Simulation summary

With r²SCAN+D3(BJ), we obtain for YCl (R-3m) a unit cell volume (hexagonal axes, 12 atoms) of 335.5 Å³.

With GAM, we obtain for Cd3SSe2 (Cc) a unit cell volume (24 atoms) of 717.6 Å³ and a volume per atom of 29.90 Å³.

With DFT (r2SCAN), we obtain for AlIn3As4 (Cm) a unit cell volume of 431.3 Å³ and a number of formula units Z of 2.

Calculations on TaNb2P3 (Immm) with MACE-MPA-0 (machine-learned potential) yield a unit-cell volume (Z = 2) of 181.5 Å³.

With MACE-MPA-0 (machine-learned potential), we obtain for ordered LaAgAl0.5In0.5Ga2 (Pmm2) a unit-cell volume of 219.6 Å³, a number of atoms in the cell of 10 and a volume per atom of 21.96 Å³.

Calculations on Sc5SiSe2S3 (C2/m) with DFT (r2SCAN) yield a unit cell volume (Z = 2) of 455.8 Å³.

With DFT (r2SCAN), we obtain for CaLaOsO6 (P312) a unit cell volume (Z = 1) of 131.3 Å³ and a volume per atom of 14.59 Å³.

With MACE-MPA-0 (machine-learned potential), we obtain for Pt4Cu3AgPb8 (P-3m1) a volume of the conventional unit cell (16 atoms) of 371.8 Å³ and a volume per atom of 23.24 Å³.

Calculations on La4NiRh2 (Fdd2) with DFT (r2SCAN) yield a cell volume (56 atoms) of 1581 Å³.

Calculations on UZnAs2 (P4/nmm) with DFT (r2SCAN) yield a cell volume V of 162.8 Å³, a number of atoms in the cell of 8 and a volume per atom of 20.35 Å³.

Calculations on CaGa2N2 (P63/mmc) with hybrid DFT (HSE06) yield a cell volume V (Z = 2) of 131.9 Å³ and a volume per atom of 13.19 Å³.

Calculations on CdNiO2 (Pmmm) with DFT (r2SCAN) yield a unit cell volume (Z = 1) of 45.05 Å³.

With r²SCAN+U, we obtain for CuMnIrO6 (P-1) a unit cell volume (18 atoms) of 187.4 Å³.

Calculations on MnP-type RhAs with DFT-PBEsol yield a conventional cell volume of 123.0 Å³ and a number of atoms in the cell of 8.

Calculations on Mg2VO3 (P21/m) with r²SCAN+U yield a cell volume of 114.7 Å³ and a number of formula units Z of 2.

Calculations on CaHg2Cl6 (C2/m) with r²SCAN+rVV10 yield a volume of the conventional unit cell of 493.4 Å³, a number of atoms in the cell of 18 and a volume per atom of 27.41 Å³.

With PET-OMAD-S (machine-learned potential), we obtain for W2RuIr (C2/m) a unit-cell volume (Z = 4) of 233.8 Å³.

With r²SCAN+U, we obtain for LiCoPdF6 (P42nm) a conventional cell volume (18 atoms) of 204.8 Å³ and a volume per atom of 11.38 Å³.

With optB86b-vdW, we obtain for Pb2BrF3 (Pmn21) a unit cell volume of 236.3 Å³ and a number of formula units Z of 2.

Calculations on Cs2PtTeO6 (P-3m1) with DFT (r2SCAN) yield a unit cell volume (10 atoms) of 194.8 Å³.

With DFT (r2SCAN), we obtain for AgCuHgSiS4 (I-4) a conventional cell volume (Z = 2) of 331.1 Å³.

With MACE-MPA-0 (machine-learned potential), we obtain for SrPdP (P-6m2) a unit cell volume of 66.62 Å³ and a number of formula units Z of 1.

Calculations on SrNpBr6 (R-3) with r²SCAN+U yield a unit-cell volume (hexagonal axes) of 877.9 Å³ and a number of atoms in the cell of 24.

With DFT-PBE, we obtain for perovskite GdMnO3 a unit cell volume of 236.2 Å³ and a number of atoms in the cell of 20.